Sc4Sr3O9 (R3, no. 146) by r2SCAN0 => electronic dielectric constant 3.59, lowest zone-centre optical mode frequency 45 cm-1, wavenumber of the highest vibrational mode at the Brillouin zone center with TO–LO splitting 759 cm-1
Sc8C3O3N (R-3m) by r2SCAN => nitrogen 2p occupation number per atom 4.3, N 2p-band center vs. EF (occupied states) -4.25 eV
Au6CuCr (P4/mmm, no. 123) by r2SCAN => mean ε2 over 800–2500 nm (interband only, no Drude term) 52
In2BiTe4 (I4/m, no. 87) by r2SCAN+rVV10 => bulk modulus 20 GPa
BaLi4 (P63/mmc, no. 194) by r2SCAN => TCR at 300 K 0.36 % per K, specific electrical resistance at 77 K 8.2 μΩ-cm, electrical resistivity ρ at 300 K of a 8 nm wire oriented along the most favourable of the three axes 51 μΩ-cm, current-weighted electron mean free path at 300 K 6.0 nm, Drude lifetime τD at T = 300 K 14 fs, carrier thermal conductivity at 300 K according to the Wiedemann–Franz law 15 W/mK
Ga3PtBa (Cmcm, no. 63) by r2SCAN => unscreened free-electron (Drude) plasma energy 3.97 eV, minimum Drude plasma frequency over polarization directions 3.37 eV, lowest bulk plasmon energy 11.82 eV, LSPR quality factor −ε′/ε″ (λ = 633 nm) 0.52, solar absorptance αs (opaque) 38 %, visible transmittance T_vis at a film thickness of 10 nm 31 %
HfSrN2 (P4/nmm, no. 129) by r2SCAN => formation enthalpy -1.62 eV/atom
Al4IrBa (Pmma, no. 51) by r2SCAN => Bader volume averaged over Ba sites 28.0 Å^3, Bader volume averaged over Ir sites 42.1 Å^3, Bader volume averaged over Al sites 14.9 Å^3
Fm-3m PrH2(110) on I-43d Cu15Si4(110) by r2SCAN+rVV10 => work of separation per unit area 2.13 J/m², d_min (film–substrate) 1.65 Å, contact potential -2.56 eV
HfAg4Te4 (I-42m, no. 121) by r2SCAN and r2SCAN+rVV10 (remark: signs depend on the cell's orientation) => electronic EO coefficient r41^el -1.22 pm/V, electronic EO coefficient r63^el -1.22 pm/V
Cu2SrBa (P-3m1, no. 164) by r2SCAN+rVV10 => lattice strain on going from bulk to free-standing monolayer -0.4 %, center-to-center distance between adjacent layers in the bulk 8.01 Å, distance of closest approach between atoms of different layers 4.48 Å
fcc Pt (110)/hexagonal CaP (10-10) by r2SCAN+rVV10 => d_min (film–substrate) 2.29 Å, potential step due to the interface dipole 2.50 eV
InScY6N8 (P2/m, no. 10) by r2SCAN0 => calculated band gap Eg 2.46 eV
Cs8Br4Cl3 (C2/m, no. 12) by r2SCAN+rVV10 => Bader volume averaged over Cs sites 44.2 Å^3, Bader volume averaged over Br sites 47.9 Å^3, Bader volume averaged over Cl sites 42.2 Å^3
Ga2Te5 (I4/m) by a learned potential, on slabs that it relaxed and DFT didn't => Wulff-averaged surface energy from slabs optimized by a machine learning interatomic potential without DFT relaxation 0.39 J/m², area fraction of the dominant facet family in the Wulff shape (MLIP-relaxed slabs, no DFT relaxation) 24 %, equilibrium crystal shape (ECS) flatness (slabs relaxed by ML potential, not DFT) 1, Wulff shape elongation (MLIP-relaxed slabs, no DFT relaxation) 1.53, Wulff particle sphericity Ψ (surface slabs relaxed by a machine-learning force field, not DFT) 0.94
SnRh15Ti4 (P4/mmm, no. 123) by r2SCAN => ε2 at 0.5 eV excluding the intraband (Drude) term 68, ε2 at 0.75 eV excluding the intraband (Drude) term 50, ε2 at 1 eV excluding the intraband (Drude) term 61, ε2 at 1.25 eV excluding the intraband (Drude) term 52, ε2 at 1.5 eV excluding the intraband (Drude) term 43, ε2 at 2 eV excluding the intraband (Drude) term 39